* α-titanium: MS-PBEl cell volume V 34.84 Å³, number of atoms in the cell 2
* YV2Fe5Co5 (Imm2, #44): r2SCAN cell volume V (26 atoms) 336.2 Å³, volume per atom 12.93 Å³
* HfTiN2Cl2 (P21/m, #11): PET-MAD-S 1.6+D3(BJ) (machine-learned potential) cell volume V 216.6 Å³, number of formula units Z 2
* PdAu4 (I4/m, #87): EAM (force field) cell volume V 165.2 Å³, number of formula units Z 2, volume per atom 16.52 Å³